Simulation summary

InSb2Te4 in R-3m, rhombohedral
functional: r²SCAN+rVV10
DOS at E_F with SOC: 0.46 per eV per atom

In2PSb in C2, monoclinic, (1 0 0) surface plane, 10.9-Å-thick slab
functional: r²SCAN+D3(BJ)-ATM+SOC
theoretical band gap E_g: 0.95 eV

Pt3Cu8 in C2/m, monoclinic
functional: r2SCAN
interband contribution to ε_2 at 0.5 eV: 67
interband contribution to ε_2 at 0.75 eV: 49
interband contribution to ε_2 at 1 eV: 38
interband contribution to ε_2 at 1.25 eV: 30
interband contribution to ε_2 at 1.5 eV: 24
interband contribution to ε_2 at 2 eV: 17

B20 FeGe in P213
functional: OFR2
E_form: -0.03 eV per atom

CaAg3Zn2 in P63/mmc, hexagonal
functional: r2SCAN
plasma frequency: 6.42 eV
root mean square (RMS) electron velocity on the Fermi surface: 9.39 ×10⁵ m/s
ρ_0λ product: 11.8 ×10⁻¹⁶ Ω m²
min. plasma freq.: 5.71 eV
maximum Drude plasma frequency: 6.75 eV
ρ × λ (best axis): 10.8 ×10⁻¹⁶ Ω m²

MgGa2Se3Te in C2, monoclinic
functional: PBEsol
E_form: -0.67 eV per atom

Cd4Te3Se in R3m, rhombohedral, vacancy on the tellurium sublattice, Wyckoff position 3a (0, 0, 0.94)
functional: r²SCAN+rVV10 with HSE06 band edges
(2+/0) thermodynamic transition level above the valence band edge: 0.61 eV
(2+/0) thermodynamic transition level below the conduction band edge: 0.59 eV

In4AsPSb2 in Cm, monoclinic, under +3.6% shear between [010] and [100]
functional: PBEsol
strain energy: 2.257 meV atom⁻¹
shear stress: 0.662 GPa